## orthorhombic Ga8La3 (space group Immm)
r²SCAN results
C11: 142 GPa
C12: 45.8 GPa
C13: 47.2 GPa
C22: 100 GPa
C23: 45.6 GPa
C33: 153 GPa

## triclinic LiBr7 (space group P-1)
r2SCAN+rVV10 results
C24: 0.4 GPa
C25: 1.0 GPa
C26: -0.4 GPa
C34: -2.2 GPa
C35: -1.9 GPa
C36: -2.5 GPa

## monoclinic Ca4Te2SeS (space group P2/m)
r2SCAN+rVV10 results
C11: 89.6 GPa
C12: 25.0 GPa
C13: 31.6 GPa
C22: 89.5 GPa
C23: 31.6 GPa
C33: 83.5 GPa

## triclinic Sn3In4O12 (space group P-1)
r²SCAN results
C11: 272 GPa
C12: 154 GPa
C13: 144 GPa
C22: 248 GPa
C23: 134 GPa
C33: 255 GPa

## orthorhombic As2SO6 (space group P21212)
r2SCAN+rVV10 and r2SCAN results
C44: 14.9 GPa
C55: 4.6 GPa
C66: 32.0 GPa

## orthorhombic Ti3SiN (space group Cmcm)
r²SCAN results
C44: 123 GPa
C55: 149 GPa
C66: 170 GPa

## Y4Cu2AuSb8 (space group I-42m)
r²SCAN results
C11: 122 GPa
C13: 58.7 GPa
C33: 85.5 GPa
C66: 31.0 GPa

## Nb2MoTe4Se2 (space group R3m)
r2SCAN+rVV10 results
C11: 103 GPa
C12: 33.7 GPa
C13: 12.8 GPa
C33: 42.6 GPa
C44: 13.2 GPa
C14: 0.9 GPa

## ZnSb2 (space group P21/c)
r2SCAN+rVV10 results
C46: 2.7 GPa

## monoclinic MgH2Se2O8 (space group P21/c)
r²SCAN results
C11: 65.6 GPa
C12: 32.1 GPa
C13: 11.3 GPa
C22: 105 GPa
C23: 24.5 GPa
C33: 39.3 GPa

## Cd2TeS (space group I-42d)
r2SCAN+rVV10 and r2SCAN results
C11: 63.0 GPa
C12: 46.0 GPa
C13: 46.6 GPa
C33: 63.0 GPa
C44: 22.5 GPa
C66: 20.7 GPa

## monoclinic ZnB2S4O16 (space group P21/c)
r²SCAN results
C44: 31.2 GPa
C55: 49.2 GPa
C66: 37.3 GPa
C15: 29.0 GPa
C25: 22.6 GPa
C35: 19.1 GPa

## triclinic C32H26N2O2S4 (space group P-1)
r2SCAN+rVV10 results
C45: -1.2 GPa
C46: -1.4 GPa
C56: 0.1 GPa

## sarcopside ferrous phosphate
r2SCAN+U results
C44: 54.6 GPa
C55: 40.0 GPa
C66: 34.7 GPa
C15: -23.2 GPa
C25: -14.1 GPa
C35: -12.0 GPa

## TlFeF4 (space group C2/c)
r2SCAN+U results
C11: 65.4 GPa
C12: 19.3 GPa
C13: 34.7 GPa
C22: 60.5 GPa
C23: 29.8 GPa
C33: 47.1 GPa

## rhombohedral CuLaF6 (space group R-3)
r²SCAN results
C15: -17.7 GPa

## orthorhombic MgY8 (space group Fmmm)
r²SCAN results
C44: 32.4 GPa
C55: 32.6 GPa
C66: 32.9 GPa

## La3Rh3Ga (space group Cmcm)
r²SCAN results
C11: 132 GPa
C12: 80.1 GPa
C13: 82.8 GPa
C22: 92.2 GPa
C23: 79.8 GPa
C33: 95.0 GPa

## monoclinic NbTiSe4 (space group P2/m)
r2SCAN+rVV10 results
C44: 6.1 GPa
C55: 5.6 GPa
C66: 47.9 GPa
C15: 0.5 GPa
C25: -0.7 GPa
C35: 0.3 GPa

## YZrCu2Ga2 (space group P-6m2)
r²SCAN results
C11: 215 GPa
C12: 63.1 GPa
C13: 63.7 GPa
C33: 143 GPa
C44: 63.9 GPa

## BaRuGa3 (space group Pm-3m)
r²SCAN results
C11: 207 GPa
C12: 19.3 GPa
C44: 28.7 GPa

## Sc4GaAsSe2 (space group P2/m)
r²SCAN results
C11: 139 GPa
C12: 46.4 GPa
C13: 51.4 GPa
C22: 141 GPa
C23: 57.0 GPa
C33: 137 GPa

## MgMnIn4Se8 (space group R3m)
r2SCAN+rVV10 results
C11: 102 GPa
C12: 49.4 GPa
C13: 39.5 GPa
C33: 98.5 GPa
C44: 17.3 GPa
C14: 11.0 GPa

## hexagonal ordered Sr0.5Ca0.5Te (space group P63/mmc)
r2SCAN+rVV10 results
C11: 64.3 GPa
C12: 23.8 GPa
C13: 23.4 GPa
C33: 75.1 GPa
C44: 25.2 GPa